{"compound": "Sc2O2Te", "space_group": "No. 139", "system": "p-type transport", "method": "r2SCAN+SOC", "remark": "The undoped crystal's own electrons and holes change the coefficient by 10 μV/K or more up to 10¹⁹ per cm³ at 600 K and up to 10²⁰ at 900 K, and the second set's often at heavier doping and lower temperature too. Those values hang on the gap, and on giving electrons and holes the same relaxation time. r2SCAN usually makes a gap too narrow. HSE06 gives these bands a gap of 0.55 eV", "Seebeck coefficient at 300 K (doping 1e+18 per cm³) [μV/K]": 598, "Seebeck coefficient at 300 K (doping 1e+19 per cm³) [μV/K]": 408, "Seebeck coefficient at 300 K (doping 1e+20 per cm³) [μV/K]": 212, "Seebeck coefficient at 300 K (doping 1e+21 per cm³) [μV/K]": 48}
{"compound": "AuC4N3", "space_group": "No. 46", "method": "rVV10", "formation energy [eV per atom]": 0.44}
{"compound": "TlLaSe2O6", "space_group": "No. 15", "method": "r²SCAN", "field gradient Vzz (Se) [×10²¹ V/m²]": -34.9, "field gradient's asymmetry (Se)": 0.20}
{"compound": "SrS2", "space_group": "No. 140", "system": "T = 600 K", "method": "r²SCAN", "median free path (heat carriers) [nm]": 10, "median speed (heat carriers) [km/s]": 3.0, "median lifetime (heat carriers) [ps]": 3.3}